Calculated properties

W₃Mo₄Mn in Im3̄m | r²SCAN | bulk modulus B 263 GPa
Cr₂IrAl₂B₂ in Cmmm | r²SCAN | magnitude of the Al quadrupole coupling constant 1.47 MHz | highest NQR transition frequency for Al 0.425 MHz | Vzz(B) 0.34 ×10²¹ V/m² | magnitude of the B quadrupole coupling constant 0.331 MHz | highest NQR transition frequency for B 0.167 MHz
As2Te3O11 in P-1, electrons | r2SCAN + spin-orbit coupling | maximum PF/τ at room temperature 6.4 ×10¹⁰ W/(m K² s) | maximum PF/τ at 600 K 13 ×10¹⁰ W/(m K² s) | maximum PF/τ at 900 K 21 ×10¹⁰ W/(m K² s)
HfTaN in P4/nmm | r²SCAN | rigidity modulus 123 GPa | modulus of elasticity in tension 314 GPa
Ga₂TeSe₂ in I4₁md | r2SCAN+rVV10 | ρ 4.99 g/cm³ | formation energy ΔEcp relative to the most competing phases -10 meV per atom | E_coh per atom 3.39 eV/atom
CsRb2IrO4 in I-4m2, neutral O interstitial, 32-atom cell | r²SCAN | max. displacement of host atoms 1.771 angstrom
Mg₂Ag₅Al in Pbam | r²SCAN | Re(ε) at 633 nm -15 | ε″(633 nm) 17
Co₅Si₉P in P1̄ | r²SCAN | formation energy -0.4 eV/atom
Pt₂IrCu₃ in P4/mmm | MACE-MPA-0 (machine-learned potential) | elastic stiffness c44 94.91 GPa | ν (Hill average) 0.345 | polycrystalline longitudinal sound velocity 4.155 km/s | speed of sound (shear waves, polycrystal) 2.021 km/s | Debye temperature derived from elastic moduli 282.9 K
Rb₂SCl₄ in I4/mmm | HSE | bulk modulus B 11 GPa
LaC in I4/mmm | LDA | DOS within ~0.4 eV of EF 0.611 states/eV per atom
rhombohedral DyOF, Dy-site vacancy (V_Dy) | r2SCAN with HSE06 band edges | non-4f unpaired-electron count for net charge +3 0.00 | non-4f unpaired-electron count for net charge +2 1 | non-4f unpaired-electron count for net charge +1 0.00 | non-4f unpaired-electron count for net charge 0 1 | non-4f unpaired-electron count for net charge -2 1 | non-4f unpaired-electron count for net charge -3 0.00
HfPbSe₃Te in P3m1 | rVV10 (remark: without LO-TO splitting) | top zone-centre optical mode 181 cm⁻¹
MnNiGe in P6̄2m | r2SCAN + spin-orbit coupling | μ₀M_spin 1.04 T
m = 4 monophosphate tungsten bronze W₂O₄(PO₄) | r2SCAN+U | total spin magnetic moment with spin-orbit coupling 0.94 μB per formula unit
CrH₂P₃O₁₀ in P2₁/c | r2SCAN+U | energy above the hull (EAH) 0.0 meV per atom | ρ 2.78 g/cm³
LaCu₉Al₄ in I4/mcm | r²SCAN | average volume of lanthanum atoms by Bader partitioning 21.9 Å3 | average volume of copper atoms by Bader partitioning 15.8 Å3 | average volume of aluminum atoms by Bader partitioning 8.8 Å3
AuRhSe₂ in P6₃/mmc | SevenNet-0 (machine-learned potential) | elastic stiffness c44 9.34 GPa | ν (Hill average) 0.418 | polycrystalline longitudinal sound velocity 3.612 km/s | speed of sound (shear waves, polycrystal) 1.356 km/s | Debye temperature derived from elastic moduli 160.8 K
amorphous Mo57N24Zn19 | r²SCAN (remark: a learned potential made the glass) | isochoric specific heat capacity from harmonic phonons at 500 K 0.333 J/g·K | isochoric specific heat capacity from harmonic phonons at 600 K 0.339 J/g·K
Sc₄HfAu₅ in P4/mmm | r²SCAN | ρλ product along the least favorable axis 12.1 ×10⁻¹⁶ Ω m² | transport spin polarization -9 %
KGdTe₄ in P4/nbm | r2SCAN + spin-orbit coupling | m_orb(Gd) for M ∥ [110] 0.022 μB | m_orb(Gd) for M ∥ [1 1̄ 0] 0.023 μB
RbHgF2Br in P21/m, (110) surface, 11.7 Å film | HISS (remark: doubtful: it includes the strain energy of another functional's geometry) | surface energy per unit area 0.1 J/m^2
CdAs2 in I4122, S on As's site, in the growth that favours it most | r2SCAN+rVV10 with HSE06 band edges (remark: further charges may be stable) | energy of formation for net charge +1 with the electron chemical potential at the VBM 0.53 eV | energy of formation for net charge 0 with the electron chemical potential at the VBM 1.45 eV | energy of formation for net charge -1 with the electron chemical potential at the VBM 3.15 eV
TaPt₂Ni in I4/mmm, +2% uniaxial strain along [001] | GGA-PBEsol | DOS within ~0.2 eV of EF 0.409 states/eV per atom | average Fermi velocity 5.040 10⁵ m/s | ΔE vs. the undeformed cell 4.672 meV per atom | tension-positive uniaxial stress 5.361 GPa
Rb₄La₃USe₈ in R3̄m | r2SCAN+rVV10 | energy above the hull (EAH) 1 meV per atom | E_coh per atom 4.70 eV/atom | ρ 5.08 g/cm³ | formation energy per atom including spin-orbit coupling -1.961 eV/atom
KGeAs in P3m1 | GGA-PBEsol | formation energy -0.3 eV/atom
La5CoIn2 in Pbam | r²SCAN | rigidity modulus 15 GPa | modulus of elasticity in tension 40 GPa
Sr₆Mg₅In in Cmmm | r²SCAN | formation energy -0.1 eV/atom
K₂LiRhCl₆ in P3̄m1 | r2SCAN+rVV10 | electron density-of-states effective mass 4.1 m_0 | effective density of states in the conduction band at room temperature 2.1e+20 cm⁻³ | spacing of the two lowest CBs 0.40 eV | valence-band hole effective mass 3.6 m_0 | hole DOS effective mass 7.0 m_0 | effective density of states in the valence band at room temperature 4.6e+20 cm⁻³
MgAg₈Sn₂ in C2/m, Mössbauer hyperfine parameters of 119Sn | r²SCAN | Sn Mössbauer isomer shift with respect to CaSnO₃ or SnO₂ 2.23 mm/s | ΔEQ(Sn) -0.30 mm/s | Vzz(Sn) 3.25 ×10²¹ V/m² | EFG asymmetry (Sn) 0.82
Hf₃NbC₂Si₂ in P3m1 | revTPSS | reflectivity at 589 nm 48.75 % | refractive index at a wavelength of 589 nm 3.407 | optical extinction coefficient at a wavelength of 589 nm 2.677 | refractive index at a wavelength of 193 nm 2.067 | optical extinction coefficient at a wavelength of 193 nm 2.314
Ta2SnO6 in C2/c, at 20 GPa | HSE | computed bandgap energy 2.2 eV